DFT results

compound  space group  method  volume of the unit cell (8 atoms) [Å³]
Cr2GeC MAX phase  P63/mmc, No. 194  r2SCAN+rVV10  92.88